DFT results

r2SCAN gives FeHf [Pm-3m] a ρ of 12.66 g/cm^3, a formation energy ΔE_cp relative to the most competing phases of 61 meV atom⁻¹, an atomization energy per atom of 5.64 eV/atom and a DOS(E_F) of 0.34 per eV per atom.
r2SCAN gives ZnBaTe2O7 [Ama2] (evaluated at temperature T = 600 K) a median velocity of phonons carrying heat along the worst-conducting direction of 2.0 km/s and a τ_median of heat carriers along the axis of smallest κ of 7.9 ps.
r2SCAN gives Al3Co2V [P4/mmm] an average partial charge on vanadium by Bader partitioning of 0.22 e, an average partial charge on cobalt by Bader partitioning of -2.25 e and an average partial charge on aluminum by Bader partitioning of 1.43 e.
r2SCAN predicts that InAuRh2Sc4 [R-3m] has a DOS at E_F with SOC of 0.67 per eV per atom.
r2SCAN predicts that Sn4Co2La3 [C2/m] has a bulk modulus B_0 of 67 GPa.
r2SCAN predicts that BiSnIn2Au4 [Fmmm] has a reflectivity at 450 nm of 83 %, a reflectivity at 550 nm of 82 %, a reflectivity at 633 nm of 77 % and a reflectivity at 650 nm of 77 %.
r²SCAN+D3(BJ) gives LaZnPO [R-3m] (-1.5% uniaxial strain along [11-20]) a strain-induced change in total energy of 1.972 meV atom⁻¹ and a uniaxial tensile stress (negative in compression) of -2.318 GPa.
r²SCAN+rVV10 gives C13H13ClCuN2O2 [P-1] a net magnetic moment μ of 0.00 μB per atom.